Mg3PdGa3 (C2/m) was studied in r²SCAN, where its partial DOS of Pd 4d states at E_F per eV and Pd atom equals 0.12, its partial DOS of Ga 4s states at E_F per eV and Ga atom equals 0.058 and its partial DOS of Ga 4p states at E_F per eV and Ga atom equals 0.35.
Within r²SCAN, PtZnGa (Cm) is found to have an average QTAIM atomic volume of Pt of 23.1 Å^3, an average QTAIM atomic volume of Zn of 13.1 Å^3 and an average QTAIM atomic volume of Ga of 14.2 Å^3.
A neutral krypton interstitial (Kr_i) in Ba2Ag4BiAs3 (P-4m2) (calculated in a cell of 30 atoms) was studied in MS-PBEl, where its density of states within about 0.4 eV of the Fermi energy equals 0.258 states/eV per atom.
Within r²SCAN, SrLaMg4Pt2 (Amm2) is found to have a bulk resistivity times mean free path along the axis where the product is largest of 35.0 ×10⁻¹⁶ Ω m².
Within r²SCAN, LaAu2Al4Si (P4/nmm) is found to have an EFG V_zz (La) of 10.9 ×10²¹ V/m², an EFG asymmetry parameter η at the La site of 0.00, a magnitude of e²qQ/h at the La site of 54.4 MHz, a highest zero-field quadrupole resonance frequency of the La nuclei of 11.7 MHz, an EFG V_zz (Al) of 1.49 ×10²¹ V/m² and an EFG asymmetry parameter η at the Al site of 0.55.
Within r2SCAN+rVV10, LaAt2Br (Cmcm) is found to have an enthalpy of formation of -1.75 eV/atom.
LaHfCo10 (Pmmm) was studied in r²SCAN, where its μ_0M equals 1.06 T and its Fermi-level spin polarization equals -57 %.
Ba5SnS6 (C2/m) was studied in PBEsol, where its V/N equals 30.4 Å^3/atom.
A (1 0 0)-oriented surface of Ti2Al3 (I4/mmm) (film 7.0 angstroms in thickness) was studied in HSE06 (remark: doubtful: it includes the strain energy of another functional's geometry), where its surface formation energy equals 1.64 J/m^2.
RhSc2AlS6 (R-3) was studied in PBEsol+DMFT, where its largest long-lived d-shell local moment in the paramagnetic state equals 0.052 Bohr magnetons and its largest instantaneous d-shell magnetic moment equals 1.173 Bohr magnetons.
Within r2SCAN+rVV10, CeNI (P4/nmm) is found to have a shear modulus of elasticity of 27 GPa and an E of 66 GPa.
Ba2PuTcO6 (Fm-3m) was studied in r²SCAN, where its V/N equals 15.0 Å^3/atom.
Within r2SCAN and r2SCAN+rVV10, SrB2Se6 (Cmc21) (remark: signs depend on the cell's orientation) is found to have a Pockels tensor component r51 (electronic part) of 0.75 pm/V, a Pockels tensor component r23 (electronic part) of 0.26 pm/V, a Pockels tensor component r33 (electronic part) of 0.79 pm/V, a Pockels tensor component r42 (electronic part) of 0.29 pm/V and a Pockels tensor component r13 (electronic part) of 0.54 pm/V.
CsVSe3 (C2221) was studied in r2SCAN+rVV10, where its shortest V–Se bond length equals 2.29 Å and its shortest Cs–Se bond length equals 3.62 Å.
Within revPBE, FeOCl (Pmmn) (remark: it relaxed far from the starting structure; from a calculation that gave no moduli) is found to have an elastic stiffness coefficient c11 of 89.4 GPa, an elastic stiffness coefficient c12 of 37.9 GPa, an elastic stiffness coefficient c13 of 0.2 GPa, an elastic stiffness coefficient c33 of 0.7 GPa, an elastic stiffness coefficient c44 of -0.2 GPa and an elastic stiffness coefficient c66 of 35.7 GPa.
Within r2SCAN+rVV10, SrLa2AlO (P4/mmm) is found to have a shear modulus of elasticity of 41.2 GPa, an E of 102 GPa, a negative ratio of transverse to axial strain of 0.23, a theoretical density of 5.27 g/cm³, a B of 62.9 GPa and an elastic anisotropy (universal index) of 0.04.
Within r2SCAN with HSE06 band edges, a vanadium-for-tungsten substitution in RbLaW2O8 (C2/m) (atomic position 4i: 0.3, 0, 0.07) is found to have a charge-state transition level (2+/+) referenced to the VBM of 1.22 eV, a charge-state transition level (2+/+) under the CBM of 3.97 eV, a charge-state transition level (+/-) referenced to the VBM of 1.43 eV, a charge-state transition level (+/-) under the CBM of 3.77 eV and a charge-state transition level (-/2-) referenced to the VBM of 4.50 eV.
Within HISS, AgCuAl4 (C2/m) is found to have a density of states within about 0.2 eV of the Fermi energy of 0.292 states/eV per atom.
Within r²SCAN, Nb3MoRu2 (Cmmm) is found to have a magnitude of e²qQ/h at the Ru site of 47.4 MHz and a highest zero-field quadrupole resonance frequency of the Ru nuclei of 14.2 MHz.
Ta7S (P4/nmm) was studied in r2SCAN+D4, where its bulk modulus equals 120 GPa.
Within HSE06, LiGeSi2As3 (P6_3/m) is found to have a computed direct band gap of 1.99 eV.
Within r²SCAN, Ba4Ag (P4/nbm) is found to have a net magnetization of 0.00 μB per atom.
Within r2SCAN shifted to the HSE06 gap, NaAg(CN)2 (C2/c) is found to have a photon energy hν at the 1 per micron onset of direct absorption of 3.90 eV, a computed E_onset − E_g of 0.20 eV, a photon energy hν at the 10 per micron onset of direct absorption of 3.96 eV, a direct-transition absorption coefficient α(589 nm) of 0.00 per μm and an ideal solar cell efficiency for a 0.5 μm thick absorber with direct absorption only of 0.1 %.
Within r2SCAN with HSE06 band edges, a gallium vacancy (V_Ga) in alpha-Ga4GeO8 (Wyckoff position 4i (0.46, 0, 0.28), at the chemical potential limit that most favours the defect) is found to have a defect formation energy at the valence band maximum (q = +3) of 2.60 eV, a defect formation energy at the valence band maximum (q = +2) of 3.16 eV, a defect formation energy at the valence band maximum (q = +1) of 4.12 eV, a defect formation energy at the valence band maximum (q = -2) of 8.75 eV and a defect formation energy at the valence band maximum (q = -3) of 11.42 eV.
AlAsTe2 (R3m) was studied in PBEsol, where its bulk modulus equals 41 GPa.
Within r2SCAN+rVV10 with HSE06 band edges, Ge2Sb2Te5(0001)/Y3TaO7(110) is found to have a valence band step from Y3TaO7 to Ge2Sb2Te5 of 2.95 eV and a conduction band step from Y3TaO7 to Ge2Sb2Te5 of -1.78 eV.
Within r2SCAN+rVV10 with HSE06 band edges, CdTe(110) contacted by TbHg(110) (remark: this method failed a lab check: a barrier's change between two metals on one substrate; 4f levels left out) is found to have a Schottky barrier height for electrons of 0.08 eV and a Schottky barrier height for holes of 1.22 eV.
Rb2YBiSe4 (P2/m) was studied in r2SCAN shifted to the HSE06 gap + SOC, where its static refractive index n(0) equals 2.65, its high-frequency dielectric constant equals 7.01, its index of refraction at 589 nm equals 3.19, its birefringence Δn at long wavelengths equals 0.256, its Δn at 589 nm equals 0.608 and its photon energy hν at the 1 per micron onset of direct absorption equals 2.08 eV.
a vertical MoTeS/MoSe2 heterostructure of monolayers was studied in r2SCAN+rVV10, where its binding energy between the layers equals 17.63 meV/Å^2, its interlayer spacing equals 3.416 Å and its interfacial dipole step ΔV equals 0.091 eV.
Within HSE06, CuCNTe (P63mc) is found to have a computed minimum direct energy gap of 2.416 eV and a 50th-percentile optical transition energy of 5.873 eV.
A (10-11)-oriented surface of Ba6Pd2Ag (P-31m) (terminated by Ba over Ba and Pd) was studied in r²SCAN, where its surface formation energy equals 0.41 J/m^2.
Zn3S2Se (P6_3mc) (pressurized to 4 GPa) was studied in PBEsol, where its V/N equals 19.3 Å^3/atom.